First-principles data

tetragonal TaPt8 (space group I4/mmm)
functional: r²SCAN
C11: 391 GPa
C12: 192 GPa
C13: 235 GPa
C33: 362 GPa
C44: 114 GPa
C66: 70.4 GPa

triclinic Al2Sn2Si2O11 (space group P-1)
functional: SCAN+rVV10
volume: 14 Å³ per atom

D022 VNi3 (space group I4/mmm), +3.38% shear strain between [100] and [001]
functional: MEAM (force field)
strain energy: 4.492 meV per atom
shear stress: 3.555 GPa

BaSrCuO3 (space group C2/m), (100) surface, ending in BaSrO2 over Cu2O2, from the bulk band edges
functional: r²SCAN
surface EA: 1.2 eV

D03 Fe3Ga (space group Fm-3m), (100) surface, ending in half a plane of Fe over FeGa
functional: r²SCAN
directionally averaged tensile surface stress: 1.3 N/m

Hf7TiC8 (space group C2/m), Sc substituting for Hf (site 4 of 4), 14.3% Sc
functional: optB86b-vdW
electronic DOS in a window of about ±0.4 eV centered on the Fermi energy: 0.207 states/eV per atom

Fe2(O2)F5 (space group Imma)
functional: r²SCAN+U shifted to the HSE06 gap
high-frequency dielectric constant: 7.55
birefringence in the long-wavelength limit: 2.607
birefringence at 589 nm: 1.545
direct-transition absorption onset at α = 1 × 10⁴ cm⁻¹: 0.85 eV
computed offset of the absorption onset above the band gap: 0.00 eV

orthorhombic Nb6AgHg3 (space group Amm2)
functional: GGA-PBEsol
volume: 18 Å³ per atom

CoRuSi2 (space group R3)
functional: r²SCAN
maximum on-site magnetic moment: 0.99 μ_B
net magnetization: 0.24 T
abs(P(EF)): 60 %
energy by which FM order is favored over the best competing order: 14 meV per magnetic atom

Ni0.62Zr0.25Si0.13 glass
functional: r²SCAN
remark: a learned potential made the glass
electrical resistivity at 300 K from the Kubo-Greenwood formula: 178 micro-ohm cm

tetragonal Ag5Y (space group P4/mmm)
functional: MACE-MPA-0 (machine-learned potential)
arithmetic mean of the Voigt and Reuss shear moduli: 24.11 GPa
Young's modulus E in the Hill approximation: 65.12 GPa
c11: 92.29 GPa
c12: 73.57 GPa
c13: 61.71 GPa
c33: 81.42 GPa

rhombohedral Ba2Zr7O16 (space group R-3), Nb at the Zr position (Nb_Zr), site 3a at 0 0 0
functional: r²SCAN with HSE06 band edges
unpaired electron number in the q = +1 state: 0.00
unpaired electron number in the q = 0 state: 1
unpaired electron number in the q = -1 state: 2
unpaired electron number in the q = -2 state: 3

cubic Zr2MoIr (space group Fm-3m)
functional: r²SCAN
D(EF): 0.84 per eV per atom

w-aluminum nitride, interstitial Ag atom (Ag_i), in the growth that favours it most
functional: r²SCAN with HSE06 band edges
formation energy for EF in the middle of the band gap: 8.98 eV

PbS2O3 (space group Pbca)
functional: r²SCAN+rVV10 shifted to the HSE06 gap
long-wavelength refractive index: 2.11
high-frequency dielectric constant: 4.46
index of refraction at 589 nm: 2.18
birefringence in the long-wavelength limit: 0.092
birefringence at 589 nm: 0.105
Abbe value: 24

monoclinic Hf2ZrNiPd3As4 (space group Pm), hole-type charge carriers
functional: r²SCAN + SOC
remark: The undoped crystal's own electrons and holes change the coefficient by 10 μV/K or more up to 10²⁰ per cm³ at 300 K, up to 10²¹ at 600 K and up to 10²¹ at 900 K, and the second set's often at heavier doping and lower temperature too. Those values, of which some even have their sign reversed, hang on the overlap, and on giving electrons and holes the same relaxation time. r2SCAN can close a real gap. HSE06 gives these bands no gap
Seebeck coefficient α for a doping density of 1e+18/cm³ at 300 K: -5 uV/K
Seebeck coefficient α for a doping density of 1e+19/cm³ at 300 K: -4 uV/K
Seebeck coefficient α for a doping density of 1e+20/cm³ at 300 K: 1 uV/K
Seebeck coefficient α for a doping density of 1e+21/cm³ at 300 K: 30 uV/K

monoclinic Ag5Sc2F12 (space group C2/m)
functional: r²SCAN
hole effective mass at 2° from the a* axis: 2.9 mₑ
hole mass transverse to that direction: 38 mₑ

diamond cubic silicon, substitutional N atom paired with a substitutional Sn atom (N_Si–Sn_Si)
functional: r²SCAN
transition level ε(1+/0) measured from the VBM: 0.42 eV
transition level ε(0/1−) measured from the VBM: 0.71 eV

V2MoSe2S4 (space group P3m1)
functional: r²SCAN+rVV10
remark: has imaginary modes; without LO-TO splitting
maximum zone-center phonon frequency (no LO-TO splitting): 435 cm-1

monoclinic La5S6 (space group C2/m)
functional: r²SCAN+rVV10
imaginary part of the interband dielectric function at 3 eV: 1.3
imaginary part of the interband dielectric function at 5 eV: 6.6

PtIn2 (space group Fm-3m), +3% shear strain between [110] and [001]
functional: HSEsol
min. optical phonon freq. at Γ (imag. as negative): 138.6 cm-1

monoclinic Mg2Ge3O8 (space group C2/m)
functional: r²SCAN
ΔEf: -2.2 eV per atom

trigonal SrCl2·6H2O (space group P321)
functional: r²SCAN
remark: signs depend on the cell's orientation
frequency-doubling coefficient d11: 0.25 pm/V

rhombohedral LiSn2As2 (space group R-3m)
functional: rev-vdW-DF2
computed band gap of the free-standing monolayer: 0.00 eV